DFT results

- cubic UIrSb (space group F4̄3m, no. 216): PBEsol conventional cell volume (12 atoms) 274.7 Å³
- orthorhombic B₈P₆SbAs (space group Amm2, no. 38): GFN1-xTB (tight binding) conventional cell volume (32 atoms) 403.7 Å³, volume per atom 12.61 Å³
- trigonal Sn₃PtSe₈ (space group P3̄m1, no. 164): r²SCAN+rVV10 conventional cell volume (Z = 1) 301.1 Å³
- beta-gallium oxide (space group C2/m, no. 12): PBE conventional cell volume (Z = 4) 219.2 Å³
- AlB2-type HfB2 (space group P6/mmm): r²SCAN+rVV10 conventional cell volume (3 atoms) 29.49 Å³, volume per atom 9.830 Å³
- Ag7Ga (space group Fmmm): GFN1-xTB (tight binding) conventional cell volume (32 atoms) 594.5 Å³
- KBePO4 (space group Pna21): r²SCAN conventional cell volume 349.7 Å³, number of atoms in the cell 28
- tetragonal SnO₂ (tin dioxide) (space group I4/mmm, no. 139): r²SCAN conventional cell volume 708.5 Å³, number of formula units Z 8
- hexagonal LiAuC₂ (space group P6̄m2, no. 187): r²SCAN conventional cell volume 64.53 Å³, number of formula units Z 1, volume per atom 16.13 Å³
- RbLuSe2 (space group R-3m): r²SCAN+rVV10 conventional cell volume (hexagonal axes, Z = 3) 348.7 Å³
- monoclinic Zr₄Mo (space group C2/m, no. 12): r²SCAN conventional cell volume 213.9 Å³, number of formula units Z 2, volume per atom 21.39 Å³
- hexagonal NaNbO₂ (space group P6₃/mmc, no. 194): r²SCANh conventional cell volume (8 atoms) 86.40 Å³
- tetragonal NaCo₂As₂ (space group I4/mmm, no. 139): r²SCAN conventional cell volume 168.8 Å³, number of atoms in the cell 10
- orthorhombic Ti₃Ta₂NbW₃Al₃ (space group Cmm2, no. 35): PBEsol conventional cell volume 387.3 Å³, number of atoms in the cell 24
- orthorhombic Mg₅TeSe₄ (space group Immm, no. 71): PBEsol conventional cell volume 427.0 Å³, number of formula units Z 2
- orthorhombic BeZnSeTe (space group Pmm2, no. 25): PET-OMAD-S (machine-learned potential) conventional cell volume (Z = 1) 88.75 Å³
- monoclinic Y₂Ge₂O₇ (yttrium pyrogermanate) (space group C2/m, no. 12): r²SCAN conventional cell volume (Z = 2) 310.1 Å³, volume per atom 14.10 Å³
- CaRu2B2 (space group I4/mmm): PBEsol conventional cell volume (Z = 2) 151.7 Å³
- trigonal Ti₄Ga₂CN (space group P3̄m1, no. 164): PET-MAD-S 1.6 (machine-learned potential) conventional cell volume 106.5 Å³, number of formula units Z 1, volume per atom 13.31 Å³
- trigonal LiMnTiI₆ (space group P312, no. 149): r²SCAN+U+rVV10 conventional cell volume 301.5 Å³, number of formula units Z 1
- trigonal K₃DyV₂O₈ (space group P3̄m1, no. 164): r²SCAN conventional cell volume (Z = 1) 228.1 Å³, volume per atom 16.29 Å³
- rhombohedral NiCu₃ (space group R3̄m, no. 166): HSE06 conventional cell volume (hexagonal axes, 12 atoms) 138.1 Å³
- CsHgBr3 (space group P3121): r²SCAN+rVV10 conventional cell volume 539.1 Å³, number of formula units Z 3
- tetragonal Mn₂GeO₆ (space group P4₂/mnm, no. 136): r²SCAN+U conventional cell volume (18 atoms) 167.2 Å³, volume per atom 9.290 Å³